Calculated properties

We ran DFT-PBEsol on ordered BeS₀.₅Se₀.₅ (space group I-42d) (at 15 GPa) and found that its lowest Γ-point phonon frequency excluding acoustic modes (imaginary reported as negative) is 149.9 cm^-1, its mean κ_lat (T = 300 K) is 86.39 W/m·K, its lattice thermal conductivity perpendicular to the c axis at 300 K is 86.92 W/m·K, its lattice contribution to the c-axis thermal conductivity at 300 K is 85.33 W/m·K and its average κ_L at 300 K (isotopically pure) is 111.4 W/m·K.

When rock-salt InAs (uniaxially strained by -4.5% along [110]) is calculated with DFT-HSE06, the lowest Γ-point phonon frequency excluding acoustic modes (imaginary reported as negative) is 97.66 cm^-1.